Calculated properties

r²SCANh run on Sr3BiN (Pm-3m) finished: magnetic moment = 0.00 μB/formula unit
r2SCAN meta-GGA run on LiAgIn2Te4 (I-42m) finished: total magnetic moment = 0.00 μB per formula unit
HSE12s run on SrMn2Sb2 (P-3m1) (remark: not the ground state; doubtful: it relaxed to a cell whose proportions differ from the given one's by over 8%) finished: magnetic moment = 10.00 μB/formula unit
r2SCAN meta-GGA run on BiSbAs₂ (R3m, no. 160) finished: total magnetic moment = 0.00 μB per formula unit
HSE06 hybrid DFT run on Hf2ZrVN4 (P4mm) (remark: not the ground state) finished: magnetic moment = 2.37 μB/formula unit
DFT (PBEsol) run on FeAsF₆ (R-3, no. 148) (remark: not the ground state) finished: net magnetic moment = 5.00 μB/formula unit
r²SCANh run on TiHf₁₁N₁₆ (P-4, no. 81) finished: total spin moment = 0.00 μB/formula unit
HSE06 hybrid DFT run on TlTaB2O6 (Pmn21) finished: magnetic moment = 0.00 μB per formula unit
r²SCAN+rVV10 run on Ta₅S₈ (C2/m, no. 12) finished: magnetic moment per formula unit = 0.00 μB
HSE06 hybrid DFT run on Co₆Ru₅Mn (Cmmm, no. 65) (remark: another spin order may be lower) finished: total spin moment = 22.61 μB/formula unit
DFT-LDA run on FePtCa₂N (P4/mmm, no. 123) (remark: another spin order may be lower) finished: total magnetic moment = 1.48 μB/formula unit
optB86b-vdW run on HgMn₃S₃Te (Pmm2, no. 25) (remark: not the ground state) finished: total magnetic moment per formula unit = 14.87 μB